PBEsol0 run on low quartz (silica) (remark: doubtful: it includes the strain energy of another functional's geometry) finished: total energy with respect to the C2221 structure = 1.72 meV per atom